crystal & space group & theory & unit cell volume [Å³] & number of formula units Z \\
\hline
VC & P63/mmc & PET-OMAD-S (machine-learned potential) & 41.28 & 2 \\